## B₂AsN (P-4m2, no. 115)
PET-OMAD-S (machine-learned potential) results
mean linear thermal expansion coefficient at 300 K: 5.845 10⁻⁶/K
mean Grüneisen parameter at 300 K: 1.277
heat capacity at constant pressure at 300 K: 61.80 J/(mol K)
entropy at 298.15 K: 47.64 J/(mol K)

## beryllium (Be) (P6₃/mmc, no. 194)
DFT-PBEsol results
lowest optical phonon at the zone centre (negative if imaginary): 467.9 cm⁻¹
mean linear thermal expansion coefficient at 300 K: 10.01 10⁻⁶/K
thermal expansion coefficient across the c axis at 300 K: 11.01 10⁻⁶/K
thermal expansion coefficient along the c axis at 300 K: 8.002 10⁻⁶/K
mean Grüneisen parameter at 300 K: 1.135
heat capacity at constant pressure at 300 K: 15.68 J/(mol K)
experiment: linear thermal expansion coefficient 11.3 10⁻⁶/K (grade I-70A), linear thermal expansion coefficient 12 10⁻⁶/K (α, hcp, in the basal plane, 293 K), linear thermal expansion coefficient 11 10⁻⁶/K (A3, single crystal, along c), Grüneisen parameter 1.18 (from cV/beta extrapolated to 0 K), heat capacity 16.99 J/(mol K) (hcp)

## ScMoB₂ (Pnma, no. 62)
PBEsol, quasi-harmonic to first order, at constant pressure, with the electrons' part, if any results
heat capacity at constant pressure at 300 K by PBEsol: 76.0 J/(mol K)

## tetragonal lanthanum dicarbide (LaC2)
r2SCAN, quasi-harmonic to first order, at constant pressure results
heat capacity at constant pressure at 300 K by r2SCAN: 60.0 J/(mol K)

## cubic cadmium sulfide (CdS) (F-43m, no. 216)
DFT-PBE results
mean linear thermal expansion coefficient at 300 K: 5.688 10⁻⁶/K
mean Grüneisen parameter at 300 K: 0.618
heat capacity at constant pressure at 300 K: 46.78 J/(mol K)
entropy at 298.15 K: 74.20 J/(mol K)
experiment: CdS (P63mc): linear thermal expansion coefficient 4.2 10⁻⁶/K (300 to 343 K), Grüneisen parameter 0.61 (298 K), standard entropy 69 J/(mol K) (298 K); CdS (greenockite, P63mc): heat capacity 47.29 J/(mol K) (298 K)

## SrCu₂Se₂ (I4/mmm, no. 139)
DFT-PBEsol results
entropy at 298.15 K: 213.80 J/(mol K)

## RbLiS (P4/nmm, no. 129)
DFT-PBEsol results
lowest optical phonon at the zone centre (negative if imaginary): 74.99 cm⁻¹
mean linear thermal expansion coefficient at 300 K: 27.60 10⁻⁶/K
thermal expansion coefficient across the c axis at 300 K: 28.74 10⁻⁶/K
thermal expansion coefficient along the c axis at 300 K: 25.31 10⁻⁶/K
mean Grüneisen parameter at 300 K: 1.347
heat capacity at constant pressure at 300 K: 70.86 J/(mol K)

## BeH2 (P42/mnm)
DFT-PBEsol results
remark: doubtful
mean linear thermal expansion coefficient at 300 K: 12.29 10⁻⁶/K
thermal expansion coefficient across the c axis at 300 K: 19.22 10⁻⁶/K
thermal expansion coefficient along the c axis at 300 K: -1.572 10⁻⁶/K
mean Grüneisen parameter at 300 K: 1.108
heat capacity at constant pressure at 300 K: 28.488 J/(mol K)
entropy at 298.15 K: 18.903 J/(mol K)
experiment: BeH2 (phase not stated): standard entropy 4.2 cal/(mol K) (298 K)

## Zn₂Al (Cmmm, no. 65)
PBEsol, quasi-harmonic to first order, at constant pressure results
heat capacity at constant pressure at 300 K by PBEsol: 75.6 J/(mol K)

## ThSnSe (P4/nmm, no. 129)
PBEsol, harmonic results
ratio of the lowest phonon gap's upper edge to its lower (1 if there is no gap) by PBEsol: 1
zero-point energy by PBEsol: 22.3 meV per atom
vibrational entropy at 298 K by PBEsol: 121.2 J/(mol K)

## Al2BC (R-3m)
PBEsol, quasi-harmonic to first order, at constant pressure results
heat capacity at constant pressure at 300 K by PBEsol: 74.4 J/(mol K)

## Sn₃PbTe₄ (Pm-3m, no. 221)
DFT-PBEsol results
mean linear thermal expansion coefficient at 300 K: 19.23 10⁻⁶/K
mean Grüneisen parameter at 300 K: 2.174
heat capacity at constant pressure at 300 K: 204.40 J/(mol K)
entropy at 298.15 K: 410.56 J/(mol K)

## Ag3Pd (Pm-3m)
DFT-PBEsol results
mean linear thermal expansion coefficient at 300 K: 14.40 10⁻⁶/K
mean Grüneisen parameter at 300 K: 2.353
heat capacity at constant pressure at 300 K: 100.28 J/(mol K)
entropy at 298.15 K: 156.40 J/(mol K)

## Cs₂CN₄ (Pnma, no. 62)
a learned potential, harmonic, at constant volume, on a structure that the potential relaxed and DFT didn't results
harmonic heat capacity at 298 K by a learned potential: 138.6 J/(mol K)

## rocksalt yttrium antimonide (YSb)
PET-OMAD-S (machine-learned potential) results
mean linear thermal expansion coefficient at 300 K: 9.811 10⁻⁶/K
mean Grüneisen parameter at 300 K: 1.393
heat capacity at constant pressure at 300 K: 48.92 J/(mol K)
entropy at 298.15 K: 79.74 J/(mol K)

## Cs2KFeF6 (Fm-3m), element: K
harmonic phonons (r2SCAN+U, with PBE+U's Born charges) results
ratio of the lowest phonon gap's upper edge to its lower (1 if there is no gap) by r2SCAN+U: 1.15
zero-point energy by r2SCAN+U: 37.3 meV per atom
vibrational entropy at 298 K by r2SCAN+U: 336 J/(mol K)
harmonic heat capacity at 298 K by r2SCAN+U: 225 J/(mol K)
mean frequency of K's vibrations by r2SCAN+U: 158 cm⁻¹
mean force constant of K by r2SCAN+U: 62 N/m